{"compound": "Y₅Cu₃", "space_group": "P4/mmm, tetragonal", "method": "r²SCAN", "E_hull [meV per atom]": 39, "energy of cohesion [eV atom⁻¹]": 4.18, "density of states at the Fermi level [per eV per atom]": 0.90, "bare electronic specific heat coefficient γ [mJ/(mol K²)]": 17.04, "volumetric mass density [g/cc]": 5.45}
{"compound": "Cu₃SbSe₄", "space_group": "P4̄3m, cubic", "measured": "Cu3SbSe4 (I-42m): standard entropy 358 J/(mol K) (298 K, EMF)", "method": "r²SCAN", "phonon entropy at 50 K [J/(mol K)]": 48.0, "phonon entropy at 100 K [J/(mol K)]": 125.6, "phonon entropy at 200 K [J/(mol K)]": 240.8, "phonon entropy at 298 K [J/(mol K)]": 316.0, "phonon entropy at 600 K [J/(mol K)]": 452.8, "phonon entropy at 1000 K [J/(mol K)]": 553.6}
{"compound": "ScZrNi₄Ga₂", "space_group": "Amm2, orthorhombic", "method": "PBEsol+DMFT", "γel [mJ/(mol K²)]": 15.608}
{"compound": "Ho4PdGa12", "space_group": "Im-3m", "method": "ab initio molecular dynamics (r2SCAN, at a learned potential's melting point)", "ΔH_fus (AIMD) [kJ/mol]": 347, "ΔV_fus/V_solid [%]": 8.7, "volume of the solid at the calculated melting point from ab initio molecular dynamics [Å³/atom]": 19.53, "ρ_liq at the calculated Tm (AIMD) [g/cc]": 7.37, "AIMD mean atomic diffusivity in the liquid at the calculated Tm [10⁻⁵ cm²/s]": 1.5, "electronic DOS at EF of the melt from ab initio molecular dynamics at the calculated melting temperature [per eV and atom]": 0.44}
{"compound": "Zn₂BeO₃", "space_group": "Cmc2₁, orthorhombic", "method": "r2SCAN+rVV10, harmonic", "upper-to-lower edge frequency ratio of the lowest phonon band gap (r2SCAN, 1 if no gap)": 1.28, "ZPVE (r²SCAN) [meV per atom]": 77.5, "vibrational entropy S_vib at 298 K (r2SCAN) [J/(mol K)]": 100.2}
{"compound": "SrTiSb", "space_group": "I4/mmm", "system": "-0.5% biaxial strain in the (110) plane", "method": "PBEsol+DMFT", "γel [mJ/(mol K²)]": 13.737}
{"compound": "Mn₃RhAs₄", "space_group": "P2/m, monoclinic", "method": "r²SCAN", "E_hull [meV per atom]": 47, "energy of cohesion [eV atom⁻¹]": 3.76, "density of states at the Fermi level [per eV per atom]": 0.34, "bare electronic specific heat coefficient γ [mJ/(mol K²)]": 6.40, "volumetric mass density [g/cc]": 6.81}
{"compound": "AgZn₇", "space_group": "Fm3̄m, cubic", "method": "r2SCAN, harmonic", "upper-to-lower edge frequency ratio of the lowest phonon band gap (r2SCAN, 1 if no gap)": 1, "ZPVE (r²SCAN) [meV per atom]": 22.0, "vibrational entropy S_vib at 298 K (r2SCAN) [J/(mol K)]": 328.0}